Calculated properties

Within DFT (r2SCAN), CaBaSiO₄ (P2₁/m, #11) is found to have a Bader volume averaged over Ba sites of 24.6 Å^3, a Bader volume averaged over Ca sites of 11.9 Å^3, a Bader volume averaged over Si sites of 2.8 Å^3 and a Bader volume averaged over O sites of 16.6 Å^3.

Positive charge carriers (holes) in BiGeF₇ (P2₁, #4) was studied in r2SCAN + SOC, where its peak thermoelectric power factor per relaxation time at 300 K equals 6.1 ×10¹⁰ W/(m K² s), its peak thermoelectric power factor per relaxation time at 600 K equals 15 ×10¹⁰ W/(m K² s) and its peak thermoelectric power factor per relaxation time at 900 K equals 21 ×10¹⁰ W/(m K² s).

GaNaTe₂ (Pna2₁, #33) was studied in DFT (r2SCAN), where its shear elastic modulus equals 8 GPa and its Young's modulus (Y) equals 20 GPa.

Within hybrid DFT (HSE06), the zinc-carbon pair (Zn(Ga)–C(N)) in GaN (gallium nitride) (remark: the host may rearrange around C_N(+3)) is found to have a complex binding energy (energy cost of separating the pair) for Fermi energy at the valence band edge of 3.77 eV.